Calculated properties

KRbRuO2Cl4 (I-4m2, #119)
functional: vdW-DF-cx
unit-cell volume (18 atoms): 437.9 Å³

Na3MoO4 (Pmn2_1, #31)
functional: r2SCAN+U+rVV10
unit-cell volume: 224.0 Å³
number of formula units Z: 2

IrCu4Ag (P3m1, #156)
functional: GGA-PBEsol
unit-cell volume: 77.41 Å³
number of formula units Z: 1

fluorite-type SrCl2 (Fm-3m)
functional: r2SCAN+D3(BJ)-ATM
unit-cell volume: 337.5 Å³
number of atoms in the cell: 12